Computed values

CaHBr (space group P63/mmc) by PET-OMAD-S (machine-learned potential) -> unit cell volume (6 atoms) 109.8 Å³, volume per atom 18.30 Å³